First-principles data

Formula & Symmetry & Method & Result \\
\hline
tetragonal MoCo$_{2}$Pt & I$\bar{4}$m2 & PBEsol & conventional cell volume (Z = 2) 100.6 Å³; volume per atom 12.57 Å³ \\
cubic AuZnAs & P$\bar{4}$3m & PBEsol & conventional cell volume (12 atoms) 228.4 Å³ \\
ScMgRuAu & F-43m & PBEsol & conventional cell volume 261.6 Å³; number of atoms in the cell 16; volume per atom 16.35 Å³ \\
cubic hafnium silicate & F$\bar{4}$3m & PBE & conventional cell volume (Z = 4) 560.4 Å³ \\
monoclinic Pd$_{3}$NiSi$_{4}$ & Pm & PET-OMat-S (machine-learned potential) & conventional cell volume 114.7 Å³; number of formula units Z 1 \\
trigonal PbCdSe$_{2}$ & P3m1 & r2SCAN & conventional cell volume 134.9 Å³; number of atoms in the cell 4 \\
AlB3P4 & Imm2 & GFN1-xTB (tight binding) & conventional cell volume 301.1 Å³; number of atoms in the cell 16 \\
Ru2Pd3Pt3 & C222 & r2SCAN+SOC & conventional cell volume (Z = 2) 233.9 Å³ \\
InBi & F-43m & PET-OMat-S (machine-learned potential) & conventional cell volume (8 atoms) 323.3 Å³ \\
rhombohedral Ca$_{2}$YMo$_{3}$O$_{8}$ & R$\bar{3}$m & r2SCAN+U & conventional cell volume (hexagonal axes, Z = 3) 593.9 Å³ \\
Hf3Bi2 & R-3m & r2SCAN & conventional cell volume (hexagonal axes) 751.5 Å³; number of formula units Z 6 \\
HfWSe2Te2 & P-6m2 & rVV10 & conventional cell volume 153.9 Å³; number of formula units Z 1 \\